Simulation summary

When CsKAg2Te2 [P-3m1] is calculated with PBEsol+D3(BJ), the unit-cell volume is 185.1 Å³ and the number of atoms in the cell is 6.

When Ta2VCN2 [Pm] is calculated with MACE-MPA-0 (machine-learned potential), the unit-cell volume is 65.32 Å³ and the number of formula units Z is 1.